compound  symmetry  method  result
ordered AlAs0.5P0.5  P-4m2, No. 115  SevenNet-l3i5 (machine-learned potential)  unit cell volume (4 atoms) 88.03 Å³
Sn2S  P63/mmc  HSE06  unit cell volume (Z = 2) 145.2 Å³
CoGe3Li3Ni5  Imm2, No. 44  r2SCAN  cell volume V (24 atoms) 263.8 Å³; volume per atom 10.99 Å³
ordered Cd0.75Mg0.25S0.75Se0.25  R3m, No. 160  PBEsol  unit cell volume (hexagonal axes, 24 atoms) 599.1 Å³; volume per atom 24.96 Å³
Ag2Ca3P4Zn2  P-3m1, No. 164  r2SCAN  volume of the unit cell (11 atoms) 222.6 Å³
AsCuSiZr  P4/nmm, No. 129  PET-OMat-S (machine-learned potential)  conventional cell volume (8 atoms) 130.3 Å³; volume per atom 16.29 Å³
GaSnTi6  P-6m2, No. 187  PET-OMat-S (machine-learned potential)  unit cell volume 138.2 Å³; number of formula units Z 1; volume per atom 17.27 Å³
Al5LaNi2  Immm, No. 71  r2SCAN  volume of the conventional unit cell (16 atoms) 272.0 Å³